Simulation summary

Task: estimate the PET-OMAD-S (machine-learned potential) result for W₄SiC₂P (P6̄m2).
Answer: lowest ω_opt(Γ) (< 0 if imaginary) 69.34 cm⁻¹

Task: estimate the r2SCAN meta-GGA result for Pd₁₅PtSn₄ (P4/mmm).
Answer: unscreened free-electron (Drude) plasma energy 2.22 eV, minimum unscreened ħω_p over polarizations 1.77 eV, quasi-static Q_LSPR (−ε_1/ε_2) at 633 nm 0.25, solar energy absorption of an opaque layer 35 %, light transmittance τ_v of a 10 nm layer 18 % and width of the photon-energy range with hyperbolic dispersion 0.00 eV